Task: estimate the PBEsol+U result for Ti₂Hf₂O (No. 123) (+2% axial strain in the [110] direction).
Answer: electronic DOS in a window of about ±0.2 eV centered on the Fermi energy 0.714 states/eV per atom, energy difference ΔE with respect to the unstrained lattice 4.128 meV/atom and stress along the uniaxial loading direction (positive for tension) 4.164 GPa

Task: estimate the mBEEF result for vanadium ditelluride (No. 164) (under +1.2% shear between [11̄00] and [0001]) (remark: doubtful: the cells may be in different spin or electronic states, so their differences needn't come from the stated change).
Answer: electronic DOS in a window of about ±0.2 eV centered on the Fermi energy 0.625 states/eV per atom, mean magnitude of the group velocity on the Fermi surface 2.972 10⁵ m/s, degree of spin polarisation around E_F 65.29 % and largest single-site spin moment (m_max) 1.803 μ_B

Task: estimate the HSE06 result for the (10-10) surface of Eu (P63/mmc) (9.9 Å film).
Answer: electronic DOS in a window of about ±0.2 eV centered on the Fermi energy 0.816 states/eV per atom, degree of spin polarisation around E_F 11.92 % and largest single-site spin moment (m_max) 7.596 μ_B

Task: estimate the PBEsol result for CrTi₂ (No. 63) (external pressure of 2 GPa).
Answer: electronic DOS in a window of about ±0.2 eV centered on the Fermi energy 1.393 states/eV per atom

Task: estimate the AM05 result for RuCr₃Ta₂ (No. 166).
Answer: electronic DOS in a window of about ±0.2 eV centered on the Fermi energy 1.439 states/eV per atom

Task: estimate the PBEsol result for CoTiGe(101̄0) surface (No. 186) (thickness t = 6.9 Å).
Answer: electronic DOS in a window of about ±0.2 eV centered on the Fermi energy 1.237 states/eV per atom

Task: estimate the r2SCAN result for CdIn₆Eu₂ (No. 164).
Answer: electronic DOS in a window of about ±0.2 eV centered on the Fermi energy 0.703 states/eV per atom, degree of spin polarisation around E_F 38.82 %, G_Hill 17.24 GPa, Hill Young's modulus E_H 45.94 GPa, C11 69.93 GPa and C12 34.38 GPa

Q: What does MS-B86bl give for Si₇C (No. 6) (+3% (100) biaxial strain)?
A: The electronic DOS in a window of about ±0.2 eV centered on the Fermi energy is 0.044 states/eV per atom.